Simulation summary

Crystal, Space group, Method, Remark, Extinction coefficient at 193 nm
tetragonal YNbO4, I41/a, PBEsol, doubtful: two programs disagree under PBEsol, 1.011